DFT results

Y4GeSe3 [Cmmm, no. 65]; DFT (r2SCAN); average net Bader charge per Y atom: 1.73 e; average net Bader charge per Ge atom: -2.20 e; average net Bader charge per Se atom: -1.58 e
YPdPtAg [Pmmm, no. 47]; DFT (r2SCAN); ΔHf: -0.8 eV/atom
Hf2TiSiGe [Pmc2_1, no. 26]; PET-OMat-S (machine-learned potential); ΔHf: -0.7 eV/atom
Lu17PdAl6O36 [P1, no. 1]; DFT (r2SCAN); shear modulus of elasticity: 77 GPa; elastic modulus: 202 GPa
HgAs2 [Fmmm, no. 69]; DFT (r2SCAN) (remark: without LO-TO splitting); top zone-centre optical mode: 272 cm⁻¹
Sr14Al8Ge3 [R-3, no. 148], (10-11) slab, SrAl (out of Sr3Al2) termination above Al, from the bulk band edges; DFT (r2SCAN); surface ionization potential: 2.9 eV
Cd3SiO5 [P4/nmm], Cr on Cd's site, site 2c at 0.25 0.25 0.46; hybrid DFT (HSE06) (remark: further charges may be stable); (+3/+2) level relative to the valence band maximum: 0.15 eV; (+3/+2) level's depth below the conduction band minimum: 2.36 eV; (+2/+1) level relative to the valence band maximum: 1.10 eV; (+2/+1) level's depth below the conduction band minimum: 1.41 eV
TmNiSi2 [Cmcm, no. 63], (131) slab, Ni termination above Si; DFT (r2SCAN); tensile surface stress τ averaged over in-plane directions: 1.3 N/m
Mg3AgAu2 [P4/mmm, no. 123]; DFT (r2SCAN); dip position in the reflection spectrum: 740 nm; dip reflectance: 76 %
cubic NaWO3; r2SCAN+U; shear modulus of elasticity: 108 GPa; elastic modulus: 277 GPa; Poisson's ratio σ: 0.29; theoretical density: 7.21 g cm⁻³; K: 215 GPa; universal elastic anisotropy (AU): 1.5
K2AsH [Cmcm, no. 63]; DFT (r2SCAN); shear modulus of elasticity: 7 GPa; elastic modulus: 18 GPa
BaYCuTe3 [Cmcm, no. 63], zirconium-for-yttrium substitution, in the growth that favours it most; r2SCAN+rVV10 with HSE06 band edges (remark: further charges may be stable); formation energy at the VBM for charge state +1: -0.29 eV; formation energy at the VBM for charge state 0: 0.53 eV; formation energy at the VBM for charge state -1: 2.07 eV
Bi6AtO12 [R-3, no. 148]; r2SCAN+rVV10; magnetic moment at the At site: 0.07 μ_B
R-3m RbLuSe2(10-14) on Pn-3m Cu2O(110); r2SCAN+rVV10; d_min (film–substrate): 2.20 Å; interface dipole: -0.848 eV
V5Ru4Ir [P4/mmm, no. 123]; DFT (r2SCAN); plasma energy ħω_p: 4.33 eV; vF,rms: 3.30 ×10⁵ m/s; ρλ: 9.65 ×10⁻¹⁶ Ω m²; ħω_p,min: 2.67 eV; largest principal plasma frequency: 4.95 eV; figure of merit ρλ along the optimal transport axis: 7.42 ×10⁻¹⁶ Ω m²
V12Ge3As [Pmmm, no. 47]; DFT (r2SCAN); V 3d PDOS at EF (states/eV/V atom): 1.55; Ge 4s PDOS at EF (states/eV/Ge atom): 0.015; Ge 4p PDOS at EF (states/eV/Ge atom): 0.17; As 4s PDOS at EF (states/eV/As atom): 0.011; As 4p PDOS at EF (states/eV/As atom): 0.088
Ca4Bi2O9 [P-3c1, no. 165], partner: Ag(111), face: (1 0 0); r2SCAN+rVV10; work of adhesion to Ag(111) (r2SCAN+rVV10): 0.94 J/m^2; Wad/W_coh with Ag(111) (r²SCAN+rVV10): 0.40; interface energy with Ag(111) (r2SCAN+rVV10): 1.54 J/m^2
AgCoF4 [C2/m]; r2SCAN+U; average Bader volume of Ag: 18.5 Å3; average Bader volume of Co: 7.3 Å3; average Bader volume of F: 13.8 Å3
Ca2FeCrO5 [Pnma]; r2SCAN+U; electron effective mass mn* (density of states): 12 m0; effective conduction band density of states (300 K): 9.8e+20 cm^-3; ΔE to next CB (same spin): 0.00 eV; effective mass of holes: 3.4 m0; hole DOS effective mass: 5.0 m0; NV (300 K): 2.8e+20 cm^-3
Ta2Co2In [P4/mbm, no. 127]; r2SCAN + SOC; local orbital moment on Ta for spin quantisation along the c axis: -0.003 μ_B; local orbital moment on Co for spin quantisation along the c axis: 0.058 μ_B; tantalum orbital moment m_orb for S ∥ a: 0.001 μ_B; cobalt orbital moment m_orb for S ∥ a: 0.064 μ_B
Ga2Al3As3Sb2 [Imm2, no. 44]; hybrid DFT (HSE06); lowest optical phonon frequency at Γ (imaginary shown as negative): 55.40 cm⁻¹
RbLiPa2S5 [I4/mcm, no. 140]; DFT (r2SCAN); electron effective mass mn* (density of states): 10 m0; effective conduction band density of states (300 K): 8.1e+20 cm^-3; ΔE to next CB (same spin): 0.00 eV; E_CBM(opposite spin) − E_CBM: 0.02 eV; effective mass of holes: 5.2 m0; hole DOS effective mass: 3.1 m0
K2BaCdAs2 [Pmc21]; r2SCAN+rVV10; volume: 30 Å^3/atom
Mg4Sb2O [I4/mmm, no. 139]; DFT (r2SCAN); static dielectric constant: 26
boron sulfide [R3, no. 146]; hybrid DFT (HSE06); calculated Eg^dir: 3.49 eV
TaRh2Ga [P4/mmm], (110) surface, 6.1 Å film; vdW-DF2; density of states within about 0.2 eV of the Fermi energy: 0.671 states/eV per atom
Cr5Pt [Cmmm, no. 65]; DFT (r2SCAN) (remark: doubtful); density of states within about 0.2 eV of the Fermi energy: 0.410 states/eV per atom; near-EF spin polarization: 73.07 %; maximum site-projected spin moment: 3.099 μ_B
MnGa4 [Im-3m, no. 229]; DFT (r2SCAN); volume: 17 Å^3/atom
ZnGa3ON3 [P1, no. 1]; DFT (r2SCAN); volume: 12 Å^3/atom
K4Na2TeO6 [P2_1/c, no. 14], positive charge carriers (holes); r2SCAN + SOC (remark: The holes are so heavy that they may hop rather than move in bands, which the calculation assumes); largest ratio of power factor to scattering time at room temperature: 5.5 ×10¹⁰ W/(m K² s)
BaS4O13 [C2/c, no. 15]; DFT (r2SCAN); splitting of the top two valence bands: 0.00 eV
U3ZrC4 [P2/c]; DFT (r2SCAN); n(U 6d) per atom summed over filled states: 2.7; n(U 5f) per atom summed over filled states: 2.6; U 5f-band center vs. EF (occupied states): -1.25 eV; n(Zr 4d) per atom summed over filled states: 2.6; n(C 2p) per atom summed over filled states: 3.0; C 2p-band center vs. EF (occupied states): -2.44 eV